First-principles data

At the r2SCAN level, Ca2MgAg3Al4 (space group P-4m2) shows a L* value of 82, a CIE 1976 a* coordinate of 8, a CIELAB b* of 10 and a CIE 1976 a,b chroma of 13.
At the r2SCAN+U level, FePdO₄ (space group No. 109) shows a L* value of 66, a CIE 1976 a* coordinate of 1, a CIELAB b* of -2 and a CIE 1976 a,b chroma of 2.
According to r2SCAN, Ba2Mg4Ge3Bi (space group P-4m2) has a L* value of 73, a CIE 1976 a* coordinate of -1, a CIELAB b* of -7 and a CIE 1976 a,b chroma of 7.
At the r2SCAN level, UCo₂Ge₂ (space group No. 139) shows a L* value of 73, a CIE 1976 a* coordinate of 1, a CIELAB b* of 2 and a CIE 1976 a,b chroma of 3.
At the r2SCAN level, Zr₃Zn₂ (space group No. 12) shows a L* value of 79, a CIE 1976 a* coordinate of 0.00, a CIELAB b* of 0.00 and a CIE 1976 a,b chroma of 0.00.
At the r2SCAN level, Ba2Pt4Ga3Bi (space group P-4m2) shows a L* value of 83, a CIE 1976 a* coordinate of -2, a CIELAB b* of 14 and a CIE 1976 a,b chroma of 14.
According to r2SCAN, Mg₃IrGa₃ (space group No. 12) has a L* value of 82, a CIE 1976 a* coordinate of 3, a CIELAB b* of 2 and a CIE 1976 a,b chroma of 3.
At the r2SCAN level, Ag₂Ga₁₃ (space group No. 166) shows a L* value of 89, a CIE 1976 a* coordinate of 0.00, a CIELAB b* of 0.00 and a CIE 1976 a,b chroma of 0.00.
According to r2SCAN+rVV10, AuGeSe₃ (space group No. 12) has a L* value of 66, a CIE 1976 a* coordinate of 1, a CIELAB b* of 4 and a CIE 1976 a,b chroma of 4.
According to r2SCAN, BiPd₂O₄ (space group No. 88) has a L* value of 57, a CIE 1976 a* coordinate of 7, a CIELAB b* of -6 and a CIE 1976 a,b chroma of 9.
According to r2SCAN, BaScPd₂Ga₂ (space group No. 164) has a L* value of 75, a CIE 1976 a* coordinate of 7, a CIELAB b* of 1 and a CIE 1976 a,b chroma of 7.
At the r2SCAN level, Sc₃Ni₄Zn₄ (space group No. 71) shows a L* value of 84, a CIE 1976 a* coordinate of -1, a CIELAB b* of 3 and a CIE 1976 a,b chroma of 4.
At the r2SCAN level, CaZn10Al2 (space group Fmmm) shows a L* value of 90, a CIE 1976 a* coordinate of -1, a CIELAB b* of -1 and a CIE 1976 a,b chroma of 1.
At the r2SCAN level, Sc₆Ge₂AsTe₃ (space group No. 12) shows a L* value of 69, a CIE 1976 a* coordinate of 5, a CIELAB b* of 0.00 and a CIE 1976 a,b chroma of 5.
At the r2SCAN level, Zr3N (space group Cmme) shows a L* value of 80, a CIE 1976 a* coordinate of 0.00, a CIELAB b* of 2 and a CIE 1976 a,b chroma of 2.
According to r2SCAN, PdAu2In2 (space group R-3m) has a L* value of 81, a CIE 1976 a* coordinate of 1, a CIELAB b* of 0.00 and a CIE 1976 a,b chroma of 1.
According to r2SCAN, Zr5Pb3S (space group P63/mcm) has a L* value of 74, a CIE 1976 a* coordinate of 1, a CIELAB b* of 1 and a CIE 1976 a,b chroma of 1.
According to r2SCAN, YRu₂Sb₂ (space group No. 139) has a L* value of 72, a CIE 1976 a* coordinate of 1, a CIELAB b* of 5 and a CIE 1976 a,b chroma of 5.
According to r2SCAN, α-YC₂ has a L* value of 97, a CIE 1976 a* coordinate of -3, a CIELAB b* of 11 and a CIE 1976 a,b chroma of 12.
At the r2SCAN level, Ir₃ZnAl₂ (space group No. 123) shows a L* value of 72, a CIE 1976 a* coordinate of -1, a CIELAB b* of 2 and a CIE 1976 a,b chroma of 2.
At the r2SCAN level, C15 ScIr₂ shows a L* value of 88, a CIE 1976 a* coordinate of -2, a CIELAB b* of 0.00 and a CIE 1976 a,b chroma of 2.
At the r2SCAN level, Ta6Rh5Pd (space group Immm) shows a L* value of 82, a CIE 1976 a* coordinate of -3, a CIELAB b* of 3 and a CIE 1976 a,b chroma of 4.
At the r2SCAN+rVV10 level, Ba₄PI₂Br (space group No. 10) shows a L* value of 37, a CIE 1976 a* coordinate of -16, a CIELAB b* of -11 and a CIE 1976 a,b chroma of 19.
According to r2SCAN, Ta₂Ni₃Ga (space group No. 194) has a L* value of 80, a CIE 1976 a* coordinate of 0.00, a CIELAB b* of -1 and a CIE 1976 a,b chroma of 1.